Computed values

Formula & Symmetry & Method & Result \\
\hline
trigonal SSeW & P-3m1 & PBE+D3(BJ) & unit cell volume (Z = 2) 111.4 Å³ \\
tetragonal BaGaHfLaO$_6$ & I-4 & r2SCAN & conventional cell volume (Z = 2) 261.8 Å³ \\
orthorhombic AlCaGaS$_4$ & Cmcm & r2SCAN & volume of the unit cell 637.7 Å³; number of formula units Z 4 \\
trigonal AlGaNSb & P3m1 & r2SCAN & volume of the conventional unit cell (4 atoms) 76.23 Å³ \\
monoclinic AsNbPTa & Cm & r2SCAN & unit-cell volume (24 atoms) 399.6 Å³ \\
tetragonal AlTi$_2$W & P4/mmm & MS-PBEl & unit cell volume (4 atoms) 64.62 Å³ \\
layered perovskite O$_4$RuSr$_2$ & - & r2SCAN & volume of the unit cell (Z = 2) 192.2 Å³ \\
RhBiSb & P21/c & r2SCAN & conventional cell volume (Z = 4) 282.1 Å³; volume per atom 23.51 Å³ \\